Calculated properties

r2SCAN run on BaPt6Ga4 in P-6m2 finished: Drude plasma energy ħΩ_p = 3.85 eV, Fermi velocity v_F (rms) = 4.46 ×10⁵ m/s, resistivity–mean free path product (ρλ) = 17.1 ×10⁻¹⁶ Ω m², minimum plasma frequency = 3.74 eV, max. plasma freq. = 3.91 eV, resistivity–mean free path product along the best axis = 16.9 ×10⁻¹⁶ Ω m²
r2SCAN run on Mg8Pt2Cu in Immm, no. 71 finished: Drude plasma energy ħΩ_p = 5.60 eV, Fermi velocity v_F (rms) = 8.18 ×10⁵ m/s, resistivity–mean free path product (ρλ) = 13.5 ×10⁻¹⁶ Ω m², minimum plasma frequency = 4.58 eV, max. plasma freq. = 6.33 eV, resistivity–mean free path product along the best axis = 11.3 ×10⁻¹⁶ Ω m²
r2SCAN run on Mo2Co3Ir3 in P-6m2, no. 187 finished: Drude plasma energy ħΩ_p = 3.58 eV, Fermi velocity v_F (rms) = 3.90 ×10⁵ m/s, resistivity–mean free path product (ρλ) = 16.9 ×10⁻¹⁶ Ω m², minimum plasma frequency = 3.45 eV, max. plasma freq. = 3.64 eV, resistivity–mean free path product along the best axis = 16.9 ×10⁻¹⁶ Ω m²
r2SCAN run on LaY2Mg3 in P4/mmm, no. 123 finished: Drude plasma energy ħΩ_p = 2.76 eV, Fermi velocity v_F (rms) = 2.59 ×10⁵ m/s, resistivity–mean free path product (ρλ) = 18.7 ×10⁻¹⁶ Ω m², minimum plasma frequency = 2.68 eV, max. plasma freq. = 2.91 eV, resistivity–mean free path product along the best axis = 17.3 ×10⁻¹⁶ Ω m²
r2SCAN run on ZrPdCuAl in P63mc finished: Drude plasma energy ħΩ_p = 3.39 eV, Fermi velocity v_F (rms) = 3.21 ×10⁵ m/s, resistivity–mean free path product (ρλ) = 15.8 ×10⁻¹⁶ Ω m², minimum plasma frequency = 2.51 eV, max. plasma freq. = 3.75 eV, resistivity–mean free path product along the best axis = 13.7 ×10⁻¹⁶ Ω m²
r2SCAN run on CrRh9Ir2 in P4/mmm, no. 123 finished: Drude plasma energy ħΩ_p = 6.93 eV, Fermi velocity v_F (rms) = 4.91 ×10⁵ m/s, resistivity–mean free path product (ρλ) = 5.40 ×10⁻¹⁶ Ω m², minimum plasma frequency = 6.01 eV, max. plasma freq. = 7.34 eV, resistivity–mean free path product along the best axis = 4.81 ×10⁻¹⁶ Ω m²
r2SCAN+rVV10 run on La5CTe4 in I4, no. 79 finished: Drude plasma energy ħΩ_p = 3.10 eV, Fermi velocity v_F (rms) = 4.25 ×10⁵ m/s, resistivity–mean free path product (ρλ) = 22.8 ×10⁻¹⁶ Ω m², minimum plasma frequency = 2.88 eV, max. plasma freq. = 3.49 eV, resistivity–mean free path product along the best axis = 19.4 ×10⁻¹⁶ Ω m²
r2SCAN run on CaGaAl in Pnma finished: Drude plasma energy ħΩ_p = 2.81 eV, Fermi velocity v_F (rms) = 5.30 ×10⁵ m/s, resistivity–mean free path product (ρλ) = 35.3 ×10⁻¹⁶ Ω m², minimum plasma frequency = 2.07 eV, max. plasma freq. = 3.12 eV, resistivity–mean free path product along the best axis = 29.7 ×10⁻¹⁶ Ω m²
r2SCAN run on CoNi2 in C2/c, no. 15 finished: Drude plasma energy ħΩ_p = 6.51 eV, Fermi velocity v_F (rms) = 4.42 ×10⁵ m/s, resistivity–mean free path product (ρλ) = 7.28 ×10⁻¹⁶ Ω m², minimum plasma frequency = 6.41 eV, max. plasma freq. = 6.71 eV, resistivity–mean free path product along the best axis = 6.33 ×10⁻¹⁶ Ω m²
r2SCAN run on NbGa2 in I4_1/amd, no. 141 finished: Drude plasma energy ħΩ_p = 2.53 eV, Fermi velocity v_F (rms) = 3.34 ×10⁵ m/s, resistivity–mean free path product (ρλ) = 28.2 ×10⁻¹⁶ Ω m², minimum plasma frequency = 1.89 eV, max. plasma freq. = 2.80 eV, resistivity–mean free path product along the best axis = 24.2 ×10⁻¹⁶ Ω m²
r2SCAN run on Ti2Mn2Ir2GaGe in P-4m2, no. 115 finished: Drude plasma energy ħΩ_p = 2.39 eV, Fermi velocity v_F (rms) = 2.09 ×10⁵ m/s, resistivity–mean free path product (ρλ) = 19.9 ×10⁻¹⁶ Ω m², minimum plasma frequency = 2.14 eV, max. plasma freq. = 2.50 eV, resistivity–mean free path product along the best axis = 18.4 ×10⁻¹⁶ Ω m²
r2SCAN run on Ru2NbIn in Fm-3m, no. 225 finished: Drude plasma energy ħΩ_p = 1.01 eV, Fermi velocity v_F (rms) = 3.85 ×10⁵ m/s, resistivity–mean free path product (ρλ) = 193 ×10⁻¹⁶ Ω m²